First-principles data

According to r2SCAN, orthorhombic Cs$_{2}$PbGeO$_{4}$ [Pmmn, #59] has a field gradient Vzz (Ge) of -7.83 ×10²¹ V/m², a field gradient's asymmetry (Ge) of 0.40, a quadrupole coupling size (Ge) of 37.1 MHz and a highest NQR line (Ge) of 6.10 MHz.
At the r2SCAN level, monoclinic Ba$_{8}$SrAg$_{2}$ [C2/m, #12] shows a field gradient Vzz (Sr) of -4.15 ×10²¹ V/m², a field gradient's asymmetry (Sr) of 0.37, a quadrupole coupling size (Sr) of 30.6 MHz, a highest NQR line (Sr) of 5.05 MHz, a field gradient Vzz (Ag) of -6.52 ×10²¹ V/m² and a field gradient's asymmetry (Ag) of 0.04.
At the r2SCAN level, AgGa2Al5 [I4/mmm] shows a field gradient Vzz (Ag) of -1.29 ×10²¹ V/m², a field gradient's asymmetry (Ag) of 0.06, a field gradient Vzz (Ga) of 1.54 ×10²¹ V/m², a field gradient's asymmetry (Ga) of 0.17, a quadrupole coupling size (Ga) of 6.35 MHz and a highest NQR line (Ga) of 3.19 MHz.
According to r2SCAN, monoclinic Na$_{3}$NpV$_{2}$Se$_{6}$ [C2/m, #12] has a field gradient Vzz (V) of 2.24 ×10²¹ V/m², a field gradient's asymmetry (V) of 0.45, a quadrupole coupling size (V) of 2.81 MHz and a highest NQR line (V) of 0.590 MHz.
At the r2SCAN level, cubic Sc$_{6}$Ga$_{2}$ON [Fm$\bar{3}$m, #225] shows a field gradient Vzz (Sc) of -5.54 ×10²¹ V/m², a field gradient's asymmetry (Sc) of 0.00, a quadrupole coupling size (Sc) of 29.5 MHz, a highest NQR line (Sc) of 6.32 MHz, a field gradient Vzz (Ga) of 0.00 ×10²¹ V/m² and a field gradient Vzz (O) of 0.00 ×10²¹ V/m².
At the r2SCAN level, rhombohedral Ba$_{2}$PtInO$_{6}$ [R$\bar{3}$m, #166] shows a field gradient Vzz (In) of -1.19 ×10²¹ V/m², a field gradient's asymmetry (In) of 0.00, a quadrupole coupling size (In) of 22.2 MHz and a highest NQR line (In) of 3.69 MHz.
According to r2SCAN, tetragonal Mg$_{2}$Pt$_{5}$ZnSi$_{2}$ [P4/mbm, #127] has a field gradient Vzz (Mg) of 0.92 ×10²¹ V/m², a field gradient's asymmetry (Mg) of 0.99, a quadrupole coupling size (Mg) of 4.44 MHz, a highest NQR line (Mg) of 1.18 MHz, a field gradient Vzz (Zn) of -2.18 ×10²¹ V/m² and a field gradient's asymmetry (Zn) of 0.00.
According to r2SCAN+U, trigonal CaAcPuO$_{6}$ [P$\bar{3}$1c, #163] has a field gradient Vzz (O) of 5.08 ×10²¹ V/m², a field gradient's asymmetry (O) of 0.05, a quadrupole coupling size (O) of 3.15 MHz and a highest NQR line (O) of 0.943 MHz.
At the r2SCAN level, Y2ZnIn3 [Fmmm] shows a field gradient Vzz (Zn) of 4.00 ×10²¹ V/m², a field gradient's asymmetry (Zn) of 0.00, a quadrupole coupling size (Zn) of 11.8 MHz and a highest NQR line (Zn) of 3.54 MHz.
At the r2SCAN+rVV10 level, hexagonal Ba$_{2}$Mn$_{2}$Sb$_{2}$O [P6$_{3}$/mmc, #194] shows a field gradient Vzz (Mn) of -4.01 ×10²¹ V/m², a field gradient's asymmetry (Mn) of 0.02, a quadrupole coupling size (Mn) of 32.0 MHz, a highest NQR line (Mn) of 9.60 MHz, a field gradient Vzz (Sb) of -8.72 ×10²¹ V/m² and a field gradient's asymmetry (Sb) of 0.01.
At the r2SCAN level, TaMnSi [P-62m] shows a field gradient Vzz (Ta) of -7.18 ×10²¹ V/m², a field gradient's asymmetry (Ta) of 0.34, a quadrupole coupling size (Ta) of 550 MHz, a highest NQR line (Ta) of 116 MHz, a field gradient Vzz (Mn) of 0.97 ×10²¹ V/m² and a field gradient's asymmetry (Mn) of 0.03.
At the r2SCAN level, orthorhombic Bi$_{3}$AlO$_{6}$ [Cmc2$_{1}$, #36] shows a field gradient Vzz (Al) of -2.75 ×10²¹ V/m², a field gradient's asymmetry (Al) of 0.60, a quadrupole coupling size (Al) of 9.75 MHz and a highest NQR line (Al) of 2.76 MHz.